Simulation summary

## TcFe2O5 [P-3c1], couplings: orders-hse06, transition: Néel, kelvin: 300
HSE06 fit to orders, Monte Carlo results
remark: classical, and 908 K with the quantum factor
Néel temperature TN from a fit to HSE06 energies of magnetic orderings: 605 K